DFT results

1. CrZn₇ in Fm-3m: r2SCAN meta-GGA imaginary part of the interband dielectric function at 3 eV 15, imaginary part of the interband dielectric function at 5 eV 6.4